DFT results

B<sub>5</sub>AlN<sub>4</sub>P<sub>2</sub> (space group R3, rhombohedral), +1% (0001) biaxial strain, out-of-plane dimension fixed; LDA; hole effective mass m<sub>h</sub>* harmonically averaged over directions: 0.935 m0